DFT results

compound  space group  case  method  remark  work function Φ [eV]  measured
MgTi  P4/nmm  (1 0 1)-oriented surface, film 10.9 angstroms in thickness  LDA  -  3.64  -
CoFe<sub>3</sub>Si<sub>4</sub>  R3  (11-20)-oriented surface, top layer Si, then FeSi  r2SCAN  -  5.03  -
Al<sub>2</sub>Au<sub>4</sub>CuMg  R-3m  (10-10)-oriented surface, film 6.4 angstroms in thickness  vdW-DF-cx  doubtful: the cells may differ in a second way, such as a distortion that only some of them made, so their differences needn't come from the stated change  4.31  -
Fe3Ni2N  P4132  (100) surface  r2SCAN+rVV10  -  4.52  -
CrB-type YGe  Cmcm  (001) surface  r2SCAN  -  3.18  -
Nb<sub>2</sub>S<sub>8</sub>SnTi  Cm  2D slab, 2 ML  LDA  -  5.89  -
Mn<sub>2</sub>Rh<sub>3</sub>Sb  P-3m1  (10-10)-oriented surface, film 11.3 angstroms in thickness  r2SCAN  -  4.18  -
O<sub>7</sub>Ru<sub>2</sub>Yb<sub>2</sub> pyrochlore  -  (1 0 0)-oriented surface, top layer a half-occupied layer of Yb<sub>2</sub>Ru<sub>2</sub>, then O  r2SCAN  -  3.54  -
WZn<sub>3</sub>Zr<sub>4</sub>  P4/mmm  (1 1 0)-oriented surface, film 9.5 angstroms in thickness  r2SCAN  -  4.22  -
B<sub>4</sub>MnW<sub>3</sub>  Pmm2  (0 1 0)-oriented surface, top layer WMnB<sub>2</sub>, then W<sub>2</sub>B<sub>2</sub>  r2SCAN  -  4.61  -
Ga<sub>5</sub>V<sub>6</sub>  P6<sub>3</sub>/mmc  (10-10)-oriented surface, top layer V, then Ga  r2SCAN  -  3.96  -
Ba<sub>2</sub>Ge<sub>4</sub>IrRh<sub>3</sub>  P-4m2  (1 0 1)-oriented surface, top layer 2 Ge, then 2 Rh  r2SCAN  -  4.14  -
NiSc  Pm-3m  (2 2 1)-oriented surface, non-spin-polarized  r2SCAN  -  3.37  -
Ge<sub>13</sub>Ru<sub>4</sub>Y<sub>3</sub>  Pm-3n  (2 1 0)-oriented surface, top layer 2 Ge, then 2 Ge (out of 3 Ge) and Ge  r2SCAN  -  4.26  -
VMo  Fd-3m  (110) surface, 4.3 Å film  PBEsol  -  4.64  -
TaW2SnS8  -  sheet  WC  -  5.82  -
Al<sub>3</sub>Nb<sub>2</sub>Pd  P6<sub>3</sub>/mmc  (10-10)-oriented surface, film 4.5 angstroms in thickness  vdW-DF-C09  -  3.91  -
Cu<sub>8</sub>Ge  I4/mmm  (1 0 0)-oriented surface, film 7.6 angstroms in thickness  r2SCAN  -  4.50  -
Ni  -  (1 1 1)-oriented surface, film 6.0 angstroms in thickness  r2SCAN  doubtful: the cells may be in different spin or electronic states, so their differences needn't come from the stated change  4.82  work function 5.2 eV ((111) face)
KTl  -  (11-20) film, about 11 Å thick, with In for the outermost Tl  PBEsol  -  2.60  -
BaInSr  F-43m  (1 1 0)-oriented surface, film 8.6 angstroms in thickness  mTASK  doubtful: the run may have ended in a false, metastable or unconverged electronic or spin state  2.03  -
Mg2Ir3Sb  -  (10-10) film, about 8 Å thick (on the ordered crystal's own axes), with Cd for the outermost Mg  HSE06  -  4.57  -
AuHfPt<sub>2</sub>  -  (110) thin film, roughly 12 Å in thickness, outermost Au sites occupied by Ag  LDA  -  4.95  -
GeLa<sub>8</sub>S<sub>4</sub>Se<sub>3</sub>  R-3m  (01-12)-oriented surface, top layer La<sub>4</sub>Se<sub>2</sub>S<sub>2</sub>, then La<sub>4</sub>GeSeS<sub>2</sub>  r2SCAN+rVV10  -  2.18  -